Calculated properties

ordered ZnSe0.25S0.75 (space group I-42m, no. 121)
functional: a learned potential, quasi-harmonic to first order, on a structure that the potential relaxed and DFT didn't
axial thermal expansivity (1/c)(dc/dT) at room temperature from an ML potential: 5.8 ppm/K

tantalum disilicide (TaSi2) (space group P6_222, no. 180)
functional: a learned potential, quasi-harmonic to first order, on a structure that the potential relaxed and DFT didn't
axial thermal expansivity (1/c)(dc/dT) at room temperature from an ML potential: 6.8 ppm/K
lab value: linear thermal expansion coefficient 8.8 10⁻⁶/K (along c, 293 to 1273 K)